r²SCAN+rVV10 predicts that BiGaTe (Pnma) has a net moment per formula unit of 0.00 μB. DFT-HSE06 predicts that NaAgWO4 (P4122) has a net moment per formula unit of 0.00 μB. mBEEF gives Mn2FeAl (Fm-3m) (remark: not the ground state) a net moment per formula unit of 7.65 μB. DFT-r2SCAN gives NiTaWO6 (P42nm) a net moment per formula unit of 0.00 μB. r²SCAN+rVV10 predicts that Cs3Ir4P4 (I4/mmm) has a net moment per formula unit of 0.00 μB. DFT-r2SCAN predicts that Lu2MgCu2Zn (Cmcm) has a net moment per formula unit of 0.00 μB. DFT-PBEsol gives MnCoSb4 (P2/m) (remark: another spin order may be lower) a net moment per formula unit of 1.84 μB. DFT-HSE06 predicts that MnPt3Ni12 (P4/mmm) (remark: another spin order may be lower) has a net moment per formula unit of 15.75 μB. DFT-r2SCAN gives V9O17 (P-1) a net moment per formula unit of 11.00 μB. DFT-PBEsol gives NbVCo (P4122) a net moment per formula unit of 0.00 μB. DFT-PBEsol gives PdNi2 (P-3m1) (remark: doubtful) a net moment per formula unit of 1.60 μB. HISS predicts that SrMnSn (P4/nmm) has a net moment per formula unit of 0.00 μB.